r2SCAN gives a single copper impurity atom in Hf2Ta2C3 (space group C2/m) a dilute heat of solution of Cu of 2.95 eV, a solution energy of Cu at the solubility limit of 2.95 eV, a volume change per Cu solute atom of -0.7 Å^3 and a heat of solution at saturation minus that from the element of 0.00 eV.